With PBEsol+DMFT, we obtain for tetragonal RuIrTiGe (I-4m2) a Sommerfeld parameter γ of 3.096 mJ/(mol K²).
Calculations on monoclinic Ti6Si2BC (C2/m) ((001) plane strained biaxially by +2%, remaining dimensions unchanged) with PBEsol+DMFT yield a Sommerfeld parameter γ of 18.95 mJ/(mol K²).
With PBEsol+DMFT, we obtain for tetragonal Zn2IrFe2RuTi2 (P-4m2) a Sommerfeld parameter γ of 64.080 mJ/(mol K²).
Calculations on tetragonal NbHfO4 (I-4m2) with PBEsol+DMFT yield a Sommerfeld parameter γ of 37.080 mJ/(mol K²).
With PBEsol+DMFT, we obtain for HfZrNiSi3 (Amm2) a Sommerfeld parameter γ of 9.972 mJ/(mol K²).
Calculations on tetragonal BiNiAuSrSb (P4/nmm) with PBEsol+DMFT yield a Sommerfeld parameter γ of 5.505 mJ/(mol K²).
With PBEsol+DMFT, we obtain for orthorhombic ordered Mo0.5W0.5Ge2 (Cmmm) (under 9 GPa pressure) a Sommerfeld parameter γ of 1.224 mJ/(mol K²).
With PBEsol+DMFT, we obtain for cubic SnCoNi2 (F-43m) a Sommerfeld parameter γ of 10.332 mJ/(mol K²).
Calculations on a slab cut parallel to the (0001) plane of CoRh2 (roughly 13 Å in thickness, corresponding to a {111} face of the cubic parent) with PBEsol+DMFT yield a Sommerfeld parameter γ of 25.050 mJ/(mol K²).
With PBEsol+DMFT, we obtain for CrP (I41md) a Sommerfeld parameter γ of 6.454 mJ/(mol K²).
With PBEsol+DMFT, we obtain for tetragonal W3TiTa (I4mm) a Sommerfeld parameter γ of 11.150 mJ/(mol K²).
With PBEsol+DMFT, we obtain for monoclinic C2CuN2Se2 (C2/m) a Sommerfeld parameter γ of 7.938 mJ/(mol K²).